r2SCAN+U run on BaMg30CoO32 [P4/mmm] finished: magnetic moment = 3.00 μB per formula unit